Al5N2PAs2 in R3m | GGA-PBEsol | mean atomic volume 16.9 Å^3/atom
Re3Ti5Ca8O24 in P-1 | r²SCAN+U | net magnetic moment μ 0.00 μB/atom
Pm-3m TmMg(110)/Fm-3m LaMg3(110) | r²SCAN+rVV10 | ideal work of separation 2.15 J/m^2 | shortest nearest-neighbour distance across the interface 3.18 angstrom | contact potential difference Φ(TmMg) − Φ(LaMg3) 0.26 eV
NbTl2O3F in I4mm | GGA-PBEsol | average high-frequency dielectric constant 5.690 | orientationally averaged refractive index in the long-wavelength limit 2.385
famatinite-type Cu3SbSe4 | r²SCAN+rVV10 | calculated bandgap energy 0.00 eV; vs lab value: band gap 0.31 eV (300 K, reported gaps scatter widely, probably defects, absorption)
PbZnAsSb in Cc, on the lattice of ZnSnAsSb | r²SCAN | lowest optical phonon frequency at Γ (imaginary shown as negative) 37.35 cm^-1
ordered Mg0.5Cd0.5Se in Pc | r²SCAN+rVV10 | bulk elastic modulus 46 GPa
SrB5O7F3 in Cmc2_1 | r²SCAN | vibrational frequency with the highest IR intensity 1023 cm^-1 | intensity of the strongest IR band 1878 km/mol | total IR intensity 12546 km/mol | highest LO frequency of the IR-active modes 1492 cm^-1
Ti8Sn2C3N3 in P-3m1 | r²SCAN | Vzz at the Sn nucleus -27.7 ×10²¹ V/m² | EFG asymmetry parameter η at the Sn site 0.00
TiTe2O6 in P2_1/c | r²SCAN | vibrational frequency with the highest IR intensity 613 cm^-1 | intensity of the strongest IR band 2080 km/mol | total IR intensity 13142 km/mol | highest LO frequency of the IR-active modes 880 cm^-1
GaAu in P2_1/m, on the lattice of AuAl | r²SCAN | bulk elastic modulus 122 GPa
LaCoGe3 in I4mm, (100) surface, ending in LaCoGe3 over LaCoGe3 | r²SCAN | vacuum work function 3.96 eV